With r2SCAN with HSE06 band edges, we obtain for Al on Ti's site in geikielite (MgTiO3) in R-3 (in the growth that favours it most) a formation energy with Fermi level at valence band top (charge +2) of 0.79 eV, a formation energy with Fermi level at valence band top (charge 0) of 1.75 eV and a formation energy with Fermi level at valence band top (charge -1) of 3.26 eV.
Calculations on Al2CuTi in R3m, No. 160 with optB86b-vdW (remark: doubtful) yield a mean Fermi velocity of 3.700 10⁵ m/s.
With r²SCAN, we obtain for zinc sulphide in P6_3mc, No. 186 (at 600 K) a frequency below which heat is carried in 100 nm grains (50%) of 68 cm-1 and a frequency below which heat is carried in 100 nm grains (90%) of 138 cm-1.
With r2SCAN + spin-orbit coupling, we obtain for Ba5SrTe6 in C2/m a undoped carriers of each sign (900 K) of 2.1e+15 per cm³.
With GGA-PBEsol, we obtain for InGa4AsSb4 in R3m (remark: metallic, and in good metals electrons carry most of the heat; the lattice part leaves out scattering by electrons, so may be too high) a lowest optical phonon at the zone centre (negative if imaginary) of 28.27 cm⁻¹, a mean lattice thermal conductivity at 300 K of 8.761 W/(m K), a lattice thermal conductivity across the c axis at 300 K of 10.10 W/(m K) and a mean lattice thermal conductivity at 300 K with a single isotope of each element of 8.859 W/(m K).
Calculations on V3Sr5O13 in P6_3/m, No. 176 with r2SCAN shifted to the HSE06 gap yield an onset of direct absorption at 1 per μm of 3.56 eV, a calculated onset above band gap of 0.08 eV, an onset of direct absorption at 10 per μm of 6.05 eV, a direct absorption at 589 nm of 0.00 per μm and an efficiency of an ideal solar cell 0.5 μm thick by direct absorption of 0.9 %.
Calculations on SrPt2Sn2 in P4/nmm with r²SCAN yield a states at the Fermi level of 0.41 per eV per atom.
With r2SCAN+rVV10, we obtain for chernovite (yttrium arsenate) a calculated least direct gap of 4.86 eV.
With PET-OMAD-S+D3(BJ) (machine-learned potential), we obtain for trigonal selenium in P3_121, No. 152 (-3% biaxial strain in the (0001) plane, other dimensions held) (remark: doubtful: it relaxed to a cell whose proportions differ from the given one's by over 8%) an energy relative to the unstrained cell of 11.60 meV/atom and a mean in-plane stress, positive in tension of -3.115 GPa.
With r²SCAN, we obtain for Rh2BaB2 in I4/mmm, No. 139 a bulk modulus of 98 GPa.
With r2SCAN + spin-orbit coupling, we obtain for free holes in BiBaO2Cl in Cmcm, No. 63 a Seebeck coefficient at 600 K (doping 1e+18 per cm³) of 734 μV/K, a Seebeck coefficient at 600 K (doping 1e+19 per cm³) of 536 μV/K, a Seebeck coefficient at 600 K (doping 1e+20 per cm³) of 337 μV/K and a Seebeck coefficient at 600 K (doping 1e+21 per cm³) of 138 μV/K.
Calculations on calcium indate in Cmcm, No. 63 (at 300 K) with r²SCAN yield a median free path (heat carriers) of 29 nm, a median speed (heat carriers) of 3.0 km/s and a median lifetime (heat carriers) of 8.0 ps.